SnSrAg<sub>2</sub>Cl<sub>6</sub> [R3, No. 146] / DFT-HSE06 / conventional cell volume (hexagonal axes): 854.7 Å³ / number of formula units Z: 3
1T-PtSe2 [P-3m1] / HSE06+D3(BJ) (remark: doubtful: it relaxed to a cell whose proportions differ from the given one's by over 8%) / conventional cell volume: 57.21 Å³ / number of formula units Z: 1
Nb<sub>2</sub>ScB<sub>6</sub> [P6/mmm, No. 191] / DFT-r2SCAN / conventional cell volume: 84.78 Å³ / number of atoms in the cell: 9
Al<sub>4</sub>MoTi<sub>3</sub> [C2/m, No. 12] / DFT-PBEsol / conventional cell volume (16 atoms): 247.0 Å³ / volume per atom: 15.44 Å³